First-principles data

r2SCAN+rVV10 run on RbBiO2 (C2/c) finished: change of the mean refractive index with pressure = 29.28 10⁻³ per GPa, largest stress-optic coefficient = 42.1 per TPa, largest acousto-optic figure of merit for longitudinal sound = 58.53 10⁻¹⁵ s³/kg, largest Brillouin figure n⁷p²/ρv = 478.9 10⁻⁹ m² s/kg
r2SCAN+rVV10 run on Pr2O2S (P-3m1) finished: change of the mean refractive index with pressure = 2.83 10⁻³ per GPa, largest stress-optic coefficient = 7.79 per TPa, largest acousto-optic figure of merit for longitudinal sound = 2.27 10⁻¹⁵ s³/kg, largest Brillouin figure n⁷p²/ρv = 164 10⁻⁹ m² s/kg